P42/mnm RuIn3(101) on P42/mnm SnO2(110) was studied in r2SCAN+rVV10 with HSE06 band edges, where its valence-band offset (RuIn3 minus SnO2) equals 2.76 eV and its conduction-band offset (RuIn3 minus SnO2) equals 0.46 eV. Ca2MgZn4Si3 [No. 115] was studied in r2SCAN meta-GGA, where its unscreened free-carrier plasma energy ħω_p equals 3.80 eV, its smallest principal value of unscreened ħω_p equals 1.49 eV, its lowest plasmon excitation energy equals 13.79 eV, its solar absorptance αs (opaque) equals 48 %, its daylight transmission at 10 nm thickness equals 21 % and its hyperbolic window width equals 0.62 eV. alpha-Li3N was studied in r2SCAN with spin–orbit coupling, where its intrinsic conductivity per unit relaxation time (σ/τ) at T = 900 K equals 0.0013 ×10¹⁸ per Ω m s. Within r2SCAN+rVV10, Fm-3m CeO2(111) on P-6c2 BaTiSi3O9(0001) is found to have a minimum interfacial distance of 1.60 Å and an interface dipole barrier of -0.757 eV. Within HSE06 hybrid DFT, Ti2NbVSi4 [No. 47] (biaxially strained by -3% in the (010) plane) is found to have a N(E) within ~0.2 eV of EF of 0.307 states/eV per atom. Within r2SCAN meta-GGA, LaRhBi [No. 62] is found to have a La 5d projected DOS at the Fermi level (states/eV per La atom) of 0.69, a La 4f projected DOS at the Fermi level (states/eV per La atom) of 0.12, a Rh 4d projected DOS at the Fermi level (states/eV per Rh atom) of 0.94, a Bi 6s projected DOS at the Fermi level (states/eV per Bi atom) of 0.045 and a Bi 6p projected DOS at the Fermi level (states/eV per Bi atom) of 0.68. Within r2SCAN meta-GGA, the Mössbauer signal from 193Ir nuclei in CoIrCuGe [No. 216] is found to have a δIS (Ir, rel. to Ir metal) of -0.36 mm/s. Within r2SCAN meta-GGA, K2Cd(CN)4 [No. 227] is found to have a lattice parameter a of 12.868 Å. When it is measured, a = 12.87 Å (H1_1 (spinel type), diffraction). La3Y2Ag3 [No. 71] was studied in r2SCAN meta-GGA, where its interband ε2 at 0.5 eV equals 65, its interband ε2 at 0.75 eV equals 49, its interband ε2 at 1 eV equals 35, its interband ε2 at 1.25 eV equals 22, its interband ε2 at 1.5 eV equals 19 and its interband ε2 at 2 eV equals 15. C22H18O8 [P-1] was studied in r2SCAN with spin–orbit coupling, where its spin-splitting energy ΔE (VB) equals 0.00 meV, its k-linear spin-splitting coefficient of the valence band equals 0.00 eV Å, its spin splitting of the conduction band equals 0.00 meV and its spin-splitting coefficient α for conduction electrons equals 0.00 eV Å. Within HSE06 hybrid DFT, Pt4Pd3Au5 [No. 8] is found to have a N(E) within ~0.4 eV of EF of 0.555 states/eV per atom. Within r2SCAN, from the optical spectrum, Pd5Te4 [No. 25] (wavelength: 633, thickness: 10) is found to have an ωp,intra of 3.18 eV.